Computed values

Compound & Symmetry & System & Method & Magnetic ions' share of the states at the poorer edge of the gap by DMFT, taken as 0 if there is no gap or a wide band sets it [%] \\
\hline
Ba5 O18 Tc6 & P-6m2, No. 187 & double counting: following, bands: r2scan, kelvin: 600 & r2SCAN+DMFT at 600 K & 0.00 \\
NbNiC & P4/mmm & double counting: fixed, bands: pbesol, kelvin: 600 & PBEsol+DMFT at 600 K with a fixed double counting & 0.00 \\